Computed values

Calculations on CaBi2O4 [C2/m] with mBEEF yield a unit cell volume of 251.8 Å³ and a number of atoms in the cell of 14. With r2SCAN+rVV10, we obtain for trigonal LiSi$_4$Te [P$\bar{3}$m1] a unit cell volume (Z = 2) of 257.5 Å³. Calculations on triclinic SnSi$_3$O$_8$ [P1] with rigid-ion Morse (force field) (remark: doubtful: it relaxed to a cell whose proportions differ from the given one's by over 8%) yield a volume of the unit cell of 246.4 Å³ and a number of formula units Z of 1. Calculations on monoclinic MnAu$_6$Al$_2$ [C2/m] with r²SCAN yield a volume of the unit cell of 298.3 Å³, a number of atoms in the cell of 18 and a volume per atom of 16.57 Å³. With PET-OMAD-S (machine-learned potential), we obtain for trigonal C$_5$Si$_7$ [P3m1] a conventional cell volume of 139.7 Å³, a number of formula units Z of 1 and a volume per atom of 11.64 Å³. Calculations on monoclinic Ba$_3$CuRu$_2$O$_9$ [P2$_1$/m] with r²SCAN yield a unit cell volume (30 atoms) of 411.3 Å³. With PET-MAD-S 1.6 (machine-learned potential), we obtain for tetragonal MgK$_2$ZnH$_2$F$_4$ [I4/mmm] a unit cell volume of 260.6 Å³ and a number of formula units Z of 2. With r2SCAN+rVV10, we obtain for TlAg2AuTe2 [C2/m] a unit cell volume of 632.4 Å³ and a number of formula units Z of 4. With r2SCAN+rVV10, we obtain for Li2Bi [Cmcm] a cell volume (Z = 8) of 512.2 Å³ and a volume per atom of 21.34 Å³. With r²SCAN, we obtain for monoclinic Tl$_3$RuBr$_2$F$_6$ [C2/m] a unit cell volume of 595.2 Å³ and a number of atoms in the cell of 24. With r²SCAN, we obtain for tetragonal Sr$_3$CaZn$_2$ [P4/mmm] a volume of the conventional unit cell (6 atoms) of 213.9 Å³ and a volume per atom of 35.65 Å³. Calculations on rhombohedral BaTiO$_3$ [R$\bar{3}$] with r²SCAN yield a volume of the conventional unit cell (hexagonal axes) of 431.6 Å³ and a number of atoms in the cell of 30. With LDA, we obtain for trigonal In$_3$GaN$_4$ [P3m1] a unit-cell volume (8 atoms) of 112.4 Å³ and a volume per atom of 14.05 Å³. Calculations on cubic Y$_3$Pd$_{20}$Si$_6$ [Fm$\bar{3}$m] with r²SCAN yield a unit cell volume (Z = 4) of 1824 Å³. With HSE06, we obtain for monoclinic Hf$_2$Ti$_4$NiSb [Pm] a volume of the unit cell of 140.9 Å³ and a number of atoms in the cell of 8. With r²SCAN, we obtain for triclinic In$_6$Ga$_2$PNAs$_6$ [P1] a unit-cell volume (16 atoms) of 397.1 Å³. With LAK, we obtain for rhombohedral KNa$_2$Au$_3$SbAs [R3m] a cell volume V (hexagonal axes) of 655.7 Å³, a number of formula units Z of 3 and a volume per atom of 27.32 Å³. Calculations on tetragonal ThFeSi [P4/nmm] with r²SCAN yield a volume of the unit cell (6 atoms) of 115.1 Å³. Calculations on monoclinic Al$_3$BAs$_3$P [Cm] with r²SCAN yield a conventional cell volume (16 atoms) of 317.1 Å³. Calculations on Rb3Li2PuBr9 [P-3m1] with r2SCAN+U yield a conventional cell volume of 503.0 Å³ and a number of atoms in the cell of 15. Calculations on GaAl2B2As5 [R3m] with r²SCAN yield a volume of the unit cell (hexagonal axes, 30 atoms) of 574.4 Å³. With r²SCAN, we obtain for tetragonal K$_2$AgF$_4$ [I4/mmm] a cell volume (14 atoms) of 243.8 Å³. With r2SCAN+rVV10, we obtain for chalcopyrite CuInS$_2$ a unit cell volume of 335.2 Å³ and a number of atoms in the cell of 16. With PBEsol, we obtain for monoclinic NaAgTl$_2$S$_2$Se$_2$ [C2] a unit cell volume of 445.8 Å³ and a number of atoms in the cell of 16. With r²SCAN, we obtain for orthorhombic SnNb$_2$O$_6$ [Pmm2] a unit cell volume (9 atoms) of 128.2 Å³. With PBE+D3(BJ), we obtain for SnAsF [P3m1] a volume of the conventional unit cell (3 atoms) of 64.21 Å³. Calculations on Co6NbTe3 [P63/m] with r²SCAN yield a unit-cell volume (20 atoms) of 347.8 Å³. Calculations on triclinic B$_5$AsN$_4$ [P1] with r2SCAN+rVV10 yield a unit cell volume (80 atoms) of 776.0 Å³ and a volume per atom of 9.700 Å³. Calculations on tetragonal ZnGa$_2$Se$_4$ [P$\bar{4}$2m] with r2SCAN+rVV10 yield a cell volume V (7 atoms) of 165.1 Å³. Calculations on cubic LiZrPtAl [F$\bar{4}$3m] with r²SCAN yield a cell volume V (Z = 4) of 253.8 Å³. With PBE, we obtain for rock-salt AgCl [Fm-3m] a conventional cell volume (Z = 4) of 179.2 Å³. With r²SCAN, we obtain for orthorhombic MgSi$_2$O$_5$ [Pnna] a cell volume V of 460.2 Å³, a number of formula units Z of 4 and a volume per atom of 14.38 Å³.